DFT (r2SCAN) run on TiNbRu2 (space group C2/m) finished: volume = 15.1 Å³/atom